DFT-PBE predicts that ordered PbGeSe<sub>0.5</sub>Te<sub>1.5</sub> (Pmmm) has a unit cell volume (8 atoms) of 244.0 Å³.
DFT-PBEsol predicts that ordered BaZr<sub>0.5</sub>Ti<sub>0.5</sub>O<sub>3</sub> (Fm-3m) has a unit cell volume of 546.8 Å³, a number of atoms in the cell of 40 and a volume per atom of 13.67 Å³.
DFT-PBEsol predicts that Zn<sub>6</sub>NiFe<sub>3</sub>V<sub>2</sub> (I4mm) (remark: doubtful) has a unit cell volume of 296.3 Å³ and a number of atoms in the cell of 24.
DFT-PBE gives β-HgS a unit cell volume (Z = 4) of 216.5 Å³.